{"formula": "Sc46Ta15Ag47", "sg": "Fm-3m, #225", "xc": "DFT-r2SCAN", "unit-cell volume (Z = 4) [Å³]": 8493}
{"formula": "Sc2InAl3N6", "sg": "Pm, #6", "xc": "DFT-PBEsol", "unit cell volume [Å³]": 119.7, "number of formula units Z": 1}
{"formula": "CrCl3", "sg": "C2/m", "xc": "rVV10", "unit cell volume [Å³]": 356.0, "number of formula units Z": 4}
{"formula": "zinc-blende SiGe", "sg": "F-43m", "xc": "DFT-PBEsol", "cell volume V [Å³]": 171.6, "number of formula units Z": 4}
{"formula": "ScZrIn", "sg": "I4mm, #107", "xc": "DFT-r2SCAN", "volume of the unit cell [Å³]": 137.8, "number of formula units Z": 2}
{"formula": "diamond cubic Si", "sg": "Fd-3m", "xc": "DFT-r2SCAN", "unit cell volume (8 atoms) [Å³]": 161.4}
{"formula": "La2ZnNiO6", "sg": "R-3", "xc": "r2SCAN+U", "unit cell volume (hexagonal axes, 30 atoms) [Å³]": 345.3}
{"formula": "Be3HgZn3Te7", "sg": "R3m", "xc": "SevenNet-0 (machine-learned potential)", "cell volume V (hexagonal axes, Z = 3) [Å³]": 1148, "volume per atom [Å³]": 27.33}